Calculated properties

r2SCAN+U run on BaCo₂V₂O₈ (space group I4₁/acd) finished: number of 5p electrons per barium atom in filled states = 5.9, barycentre of the filled part of the Ba 5p band referenced to the valence band edge Ev = -10.87 eV, number of 3d electrons per cobalt atom in filled states = 7.1, barycentre of the filled part of the Co 3d band referenced to the valence band edge Ev = -2.56 eV, number of 3d electrons per vanadium atom in filled states = 2.9, barycentre of the filled part of the V 3d band referenced to the valence band edge Ev = -3.74 eV
r2SCAN meta-GGA run on SrMgAu₂Ge₂ (space group P3̄m1) finished: number of 5d electrons per gold atom in filled states = 9.7, barycentre of the filled part of the Au 5d band referenced to the Fermi energy = -5.31 eV, number of 4s electrons per germanium atom in filled states = 1.7, barycentre of the filled part of the Ge 4s band referenced to the Fermi energy = -8.76 eV, number of 4p electrons per germanium atom in filled states = 3.6, barycentre of the filled part of the Ge 4p band referenced to the Fermi energy = -3.04 eV
r2SCAN+rVV10 run on K₅AgO₂S (space group P4/mmm) finished: number of 3p electrons per potassium atom in filled states = 5.9, barycentre of the filled part of the K 3p band referenced to the valence band edge Ev = -13.52 eV, number of 4d electrons per silver atom in filled states = 9.6, barycentre of the filled part of the Ag 4d band referenced to the valence band edge Ev = -3.46 eV, number of 2p electrons per oxygen atom in filled states = 5.3, barycentre of the filled part of the O 2p band referenced to the valence band edge Ev = -1.35 eV
r2SCAN meta-GGA run on ScZrIn₆ (space group P4/mmm) finished: number of 5p electrons per indium atom in filled states = 2.1, barycentre of the filled part of the In 5p band referenced to the Fermi energy = -3.74 eV
r2SCAN meta-GGA run on Pt2PdAl (space group P4/mbm) finished: number of 5d electrons per platinum atom in filled states = 9.0, barycentre of the filled part of the Pt 5d band referenced to the Fermi energy = -3.47 eV, number of 4d electrons per palladium atom in filled states = 9.3, barycentre of the filled part of the Pd 4d band referenced to the Fermi energy = -2.99 eV, number of 3p electrons per aluminum atom in filled states = 2.0, barycentre of the filled part of the Al 3p band referenced to the Fermi energy = -4.62 eV
r2SCAN meta-GGA run on Sc10RuAl3 (space group P63/mmc) finished: number of 3d electrons per scandium atom in filled states = 1.8, barycentre of the filled part of the Sc 3d band referenced to the Fermi energy = -1.23 eV, number of 4d electrons per ruthenium atom in filled states = 7.6, barycentre of the filled part of the Ru 4d band referenced to the Fermi energy = -2.50 eV, number of 3p electrons per aluminum atom in filled states = 2.7, barycentre of the filled part of the Al 3p band referenced to the Fermi energy = -2.13 eV
r2SCAN meta-GGA run on GdCu₄In (space group F4̄3m) finished: number of 5d electrons per gadolinium atom in filled states = 2.5, barycentre of the filled part of the Gd 5d band referenced to the Fermi energy = -3.14 eV, number of 4f electrons per gadolinium atom in filled states = 7.1, barycentre of the filled part of the Gd 4f band referenced to the Fermi energy = -5.30 eV, number of 3d electrons per copper atom in filled states = 9.7, barycentre of the filled part of the Cu 3d band referenced to the Fermi energy = -3.19 eV
r2SCAN+rVV10 run on Ba₄InBi₈ (space group Pmm2) finished: number of 5p electrons per barium atom in filled states = 6.0, barycentre of the filled part of the Ba 5p band referenced to the Fermi energy = -14.00 eV, number of 5s electrons per indium atom in filled states = 1.4, barycentre of the filled part of the In 5s band referenced to the Fermi energy = -5.32 eV, number of 5p electrons per indium atom in filled states = 2.0, number of 6s electrons per bismuth atom in filled states = 1.9